DFT results

* SrCu$_{2}$GeSe$_{4}$ (space group I$\bar{4}$2m): GGA-PBEsol compression modulus 49 GPa
* C$_{10}$H$_{6}$N$_{6}$O$_{3}$ (space group P$\bar{1}$): r2SCAN+rVV10 shifted to the HSE06 gap refractive index at 589 nm in a direction 50° from the b axis 1.58, refractive index n at 27° from [100] (λ = 589 nm) 1.91, refractive index at 589 nm in a direction 40° from the b axis 2.27
* C$_{10}$H$_{23}$N$_{2}$O$_{2}$PS$_{2}$ (space group P$\bar{1}$): r2SCAN+rVV10 E$_{hull}$ 104 meV/atom, cohesive energy (E$_{coh}$) 4.20 eV atom⁻¹, ρ 1.26 g/cc
* AgAuCF6 (space group P-1): r2SCAN+rVV10 magnetic moment per atom 0.01 μB per atom
* Ba$_{2}$ZnAsN (space group P2$_{1}$/m): HSE06 + SOC intrinsic Seebeck coefficient along the direction of highest electrical conductivity at 900 K 515 μV K⁻¹, thermopower S at 900 K (undoped, direction of second-highest electrical conductivity) -401 μV K⁻¹, intrinsic Seebeck coefficient along the least conductive principal axis at 900 K -396 μV K⁻¹
* Au$_{4}$ZnIn (space group P2$_{1}$/m): r²SCAN ρλ figure of merit along the worst transport axis 12.6 ×10⁻¹⁶ Ω m²
* SrMg$_{4}$In$_{15}$ (space group P4/mmm): r²SCAN real part ε$_{1}$ of the complex permittivity for 633 nm light -37, Im(ε) at 633 nm 15
* La$_{2}$ZnRuO$_{6}$ (space group R$\bar{3}$): r²SCAN Curie temperature 31 K, T$_{ord}$ (mean field) 40 K, paramagnetic Curie temperature θ$_{p}$ 40 K, magnon bandwidth 14 meV, spin-wave stiffness 51 meV Å², exchange stiffness 0.33 pJ/m